{"compound": "cubic WRu₂", "space_group": "#227", "method": "PET-OMAD-S (machine-learned potential)", "cell volume V (24 atoms) [Å³]": 348.2}
{"compound": "trigonal TiVRu", "space_group": "#156", "method": "r2SCAN", "cell volume V [Å³]": 85.26, "number of atoms in the cell": 6}